DFT results

According to GFN1-xTB (tight binding), monoclinic SnSi7 (space group Pm) has a volume of the unit cell of 183.7 Å³ and a number of formula units Z of 1.